Calculated properties

Cs2PoS2 (Cmc21); r2SCAN+rVV10; calculated least direct gap with spin-orbit coupling: 1.14 eV
In2SnO5 (Pnma); r2SCAN; calculated least direct gap with spin-orbit coupling: 1.73 eV